Crystal	Space group	Functional	Remark	Result
Ti3NbO8	Immm	PET-OMat-S (machine-learned potential)	-	volume of the unit cell 266.9 Å³; number of formula units Z 2
Th2NaO3F3	P3	DFT-r2SCAN	-	cell volume 122.4 Å³; number of atoms in the cell 9; volume per atom 13.60 Å³
NbVN2	P-6m2	DFT-PBEsol	-	cell volume 38.23 Å³; number of formula units Z 1
CuGa2O4H	P21/c	r2SCAN+D4	-	unit cell volume 311.0 Å³; number of atoms in the cell 32; volume per atom 9.720 Å³
GaAlCuTe4	P222	DFT-r2SCAN	-	cell volume V 207.8 Å³; number of atoms in the cell 7
MgAu2Se4	I41/a	DFT-r2SCAN	-	unit-cell volume (28 atoms) 625.7 Å³; volume per atom 22.35 Å³
MgHg3STe3	R3m	DFT-PBEsol	-	unit-cell volume (hexagonal axes) 766.5 Å³; number of formula units Z 3
Ni2C	Cmmm	DFT-r2SCAN	-	volume of the unit cell 112.0 Å³; number of atoms in the cell 12; volume per atom 9.330 Å³
Mn5B3	I4/mcm	DFT-PBEsol	-	unit cell volume (32 atoms) 276.0 Å³
Pd2Mg5Ca3	P4/mbm	DFT-r2SCAN	-	unit cell volume 489.6 Å³; number of atoms in the cell 20
SrRuGe	P4/nmm	r2SCAN+rVV10	-	cell volume (6 atoms) 136.5 Å³
Al2ZrGe	I4/mmm	rev-vdW-DF2	-	cell volume (Z = 2) 139.7 Å³; volume per atom 17.47 Å³
PbCsCO3F	P-6m2	SevenNet-0 (machine-learned potential)	-	conventional cell volume (Z = 1) 131.1 Å³; volume per atom 18.73 Å³
AgTiVSe4	P2/m	r2SCAN+rVV10	-	cell volume (7 atoms) 148.6 Å³
thortveitite-type indium disilicate	-	DFT-r2SCAN	-	conventional cell volume 263.8 Å³; number of atoms in the cell 22
Ti3HfN4	Pm-3m	GFN1-xTB (tight binding)	-	conventional cell volume (8 atoms) 74.88 Å³
PtIrW2	Pmmm	DFT (LDA)	-	volume of the conventional unit cell (Z = 1) 58.57 Å³; volume per atom 14.64 Å³
BaHN	Pnma	DFT-r2SCAN	-	unit cell volume (Z = 4) 213.2 Å³; volume per atom 17.77 Å³
zinc-blende CdTe	F-43m	SevenNet-l3i5 (machine-learned potential)	-	volume of the unit cell 290.9 Å³; number of atoms in the cell 8; volume per atom 36.36 Å³
rocksalt tin arsenide	-	DFT-r2SCAN	-	unit cell volume (Z = 4) 190.1 Å³
HgNa2SiTe4	I-42m	MACE-MPA-0 (machine-learned potential)	-	unit cell volume 596.5 Å³; number of atoms in the cell 16
MoNbHf4N6	Amm2	DFT-HSE06	-	unit cell volume (Z = 2) 266.4 Å³
Sn2SSe	Pmm2	revPBE	-	cell volume 112.9 Å³; number of atoms in the cell 4
RhNaSe2	R3m	PET-OMat-S (machine-learned potential)	-	conventional cell volume (hexagonal axes, Z = 3) 253.1 Å³
ZrAg3F7	R3m	DFT-PBEsol	-	cell volume (hexagonal axes) 455.6 Å³; number of atoms in the cell 33
CrSbSe4O12	P21/c	r2SCAN+U	-	volume of the unit cell (Z = 2) 518.8 Å³
In2STe2	Imm2	DFT-PBEsol	-	unit cell volume 320.5 Å³; number of atoms in the cell 10
TiAsTe	Immm	DFT-r2SCAN	-	volume of the unit cell (Z = 4) 244.3 Å³
La14Zn10O31	Pm	r2SCAN+U	-	volume of the unit cell 767.2 Å³; number of formula units Z 1; volume per atom 13.95 Å³
GeTi3O8	P312	DFT-r2SCAN	doubtful	conventional cell volume 552.0 Å³; number of atoms in the cell 24; volume per atom 23.00 Å³
HgZnS2	P3m1	DFT-PBE	-	unit cell volume 93.76 Å³; number of formula units Z 1; volume per atom 23.44 Å³
C18H10Cl2Sb2O4	P21/c	HSE06+D3(BJ)	-	conventional cell volume 844.4 Å³; number of atoms in the cell 72; volume per atom 11.73 Å³